Computed values

Within r2SCAN, TaMoSb (#129) is found to have a conventional cell volume (6 atoms) of 121.4 Å³.
PbCdSTe (#160) was studied in PBEsol, where its unit-cell volume (hexagonal axes) equals 313.9 Å³ and its number of formula units Z equals 3.